Computed values

With r²SCAN with HSE06 band edges, we obtain for the V_Mg defect in Mg5 S1 Se4 (Immm) (site 2a at 0 0 0) (remark: further charges may be stable) a zero-phonon line energy E_ZPL for capture of an electron by the defect with charge -1 of 2.17 eV, a Franck-Condon shift d_FC for capture of an electron by a center of charge -1 of 0.53 eV, a mean phonon energy ħω for electron capture at q = -1 of 29 meV, a Huang–Rhys factor S (lower bound, electron capture, q = -1) of 18.0, a configuration-coordinate crossing-point barrier for electron capture by the -1 charge state of 1.27 eV and a PL peak position for radiative electron capture by the -1 charge state of 1.64 eV.